Calculated properties

crystal & symmetry & method & result \\
\hline
rhombohedral La6RhIr2Au & No. 146 & r2SCAN meta-GGA & field gradient Vzz (Rh) -1.99 ×10²¹ V/m²; field gradient's asymmetry (Rh) 0.00 \\
tetragonal Ti4Sn2N & No. 139 & r2SCAN meta-GGA & field gradient Vzz (Sn) -1.85 ×10²¹ V/m²; field gradient's asymmetry (Sn) 0.00; field gradient Vzz (N) 1.34 ×10²¹ V/m²; field gradient's asymmetry (N) 0.00; quadrupole coupling size (N) 0.663 MHz; highest NQR line (N) 0.498 MHz \\
Sc3AgN & P4/mbm & r2SCAN meta-GGA & field gradient Vzz (Ag) 3.48 ×10²¹ V/m²; field gradient's asymmetry (Ag) 0.15; field gradient Vzz (N) 0.23 ×10²¹ V/m²; field gradient's asymmetry (N) 0.00; quadrupole coupling size (N) 0.112 MHz; highest NQR line (N) 0.084 MHz \\
monoclinic La8IrCu2 & No. 12 & r2SCAN meta-GGA & field gradient Vzz (Cu) -3.89 ×10²¹ V/m²; field gradient's asymmetry (Cu) 0.07; quadrupole coupling size (Cu) 20.7 MHz; highest NQR line (Cu) 10.3 MHz \\